Computed values

According to HSE06, Cl on Te's site next to a vacancy of Te in zinc-blende CdTe (F-43m) has a metastable (+3/+2) CTL above the VBM of 1.12 eV and a metastable (+3/+2) CTL below the CBM of 0.40 eV. At the HSE06 level, a N dopant on an O site paired with a Si dopant on a La site in hexagonal La2O3 (P-3m1, no. 164) shows a metastable (+4/+3) CTL above the VBM of 1.61 eV, a metastable (+4/+3) CTL below the CBM of 3.70 eV, a metastable (+2/+1) CTL above the VBM of 2.41 eV, a metastable (+2/+1) CTL below the CBM of 2.90 eV, a metastable (+1/0) CTL above the VBM of 1.79 eV and a metastable (+1/0) CTL below the CBM of 3.52 eV. At the HSE06 level, a C dopant on an O site in bixbyite In2O3 (Ia-3, no. 206) (remark: the host may rearrange around C_O(+4)) shows a metastable (+5/+4) CTL above the VBM of 1.24 eV and a metastable (+5/+4) CTL below the CBM of 1.36 eV. At the r2SCAN level, a F dopant on an O site paired with a vacancy on the O sublattice in hexagonal GeO2 shows a metastable (+2/+1) CTL above the VBM of 0.64 eV, a metastable (+1/0) CTL above the VBM of 3.32 eV and a metastable (0/-1) CTL above the VBM of 3.08 eV. According to HSE06, a Mg dopant on a Hf site paired with a Sr dopant on a Hf site in monoclinic HfO2 (remark: Mg_Hf–Sr_Hf(-4) may not be converged) has a metastable (-3/-4) CTL above the VBM of 2.29 eV and a metastable (-3/-4) CTL below the CBM of 3.40 eV. At the HSE06 level, a Be dopant on a Ga site paired with a C dopant on an O site in β-Ga2O3 (remark: Be_Ga–C_O(+5) has rearranged away from the named sites; Be_Ga–C_O(+5) may not be converged) shows a metastable (+5/+4) CTL above the VBM of 2.94 eV and a metastable (+5/+4) CTL below the CBM of 1.24 eV. According to r2SCAN, a W dopant on a Hf site paired with a vacancy on the Zr sublattice in ordered Hf0.5Zr0.5O2 (Pc, no. 7) (ordered alloy) (remark: a level of W_Hf–v_Zr may be missing) has a metastable (0/-1) CTL above the VBM of 0.84 eV, a metastable (-1/-2) CTL above the VBM of 0.74 eV, a metastable (-4/-5) CTL above the VBM of 4.65 eV and a metastable (-5/-6) CTL above the VBM of 4.53 eV. At the r2SCAN level, a Hf dopant on an Y site paired with the O self-interstitial in cubic O3Y2 (Ia-3, no. 206) shows a metastable (+1/0) CTL above the VBM of 1.27 eV and a metastable (0/-1) CTL above the VBM of 0.76 eV. At the HSE06 level, a La dopant on a Zr site paired with a H interstitial in zircon-type O4SiZr shows a metastable (-1/-2) CTL above the VBM of 3.95 eV and a metastable (-1/-2) CTL below the CBM of 2.50 eV.